Computed values

At the HSEsol level, Mg2La2Pd [I4/mmm] (+3% biaxial strain in the (001) plane, other dimensions held) shows a calculated E_gap of 0.00 eV.
At the DFT-HSE06 level, antifluorite K2O [Fm-3m] shows a calculated E_gap of 3.10 eV.